Task: estimate the DFT (PBEsol) result for HfSrS3 (space group No. 156).
Answer: unit cell volume (Z = 1) 113.8 Å³

Q: What does MACE-MPA-0 (machine-learned potential) give for Pd4Te (space group No. 114)?
A: The volume of the unit cell (Z = 2) is 174.9 Å³ and the volume per atom is 17.49 Å³.

Task: estimate the DFT (PBEsol) result for ZnHg2Cd2Te5 (space group No. 160).
Answer: volume of the conventional unit cell (hexagonal axes) 991.0 Å³ and number of formula units Z 3

Q: What does PET-OMat-S (machine-learned potential) give for HgMgSeTe (space group No. 160)?
A: The unit cell volume (hexagonal axes) is 383.0 Å³, the number of atoms in the cell is 12 and the volume per atom is 31.92 Å³.